| crystal | space group | case | theory | mean atomic volume [Å³ per atom] |
|---|---|---|---|---|
| TaNbN2 | Pmm2 | 1 + 1 superlattice | r2SCAN | 11.4 |
| tetragonal Cs2NpI5Br | I4mm | - | r2SCAN+rVV10 | 44.3 |
| CaSc2Si2 | P42/mnm | - | r2SCAN | 21.5 |
| rhombohedral Rb4PbP2 (rubidium lead phosphide) | R-3m | - | PBEsol | 41.9 |
| rhombohedral NiSb2Te5 | R-3m | - | r2SCAN+rVV10 | 28.1 |
| ZrMnCoGe | F-43m | +3% biaxial strain in the (001) plane | PBEsol | 13.8 |
| cubic Sc6Ni8Ir8Si7 (scandium nickel iridium silicide) | Fm-3m | - | r2SCAN | 13.8 |
| triclinic C14H4Te12 | P-1 | - | r2SCAN+rVV10 | 20.7 |
| Sr8ZnBi5 | I-4 | - | r2SCAN+rVV10 | 36.8 |
| monoclinic Pt-In-Ga compound Pt3In2Ga2 | C2/m | - | r2SCAN | 17.9 |
| monoclinic MgCrSiO5 | C2/c | - | r2SCAN+U | 10.2 |
| cubic Pt-Al compound Pt3Al7 | Im-3m | - | r2SCAN | 16.7 |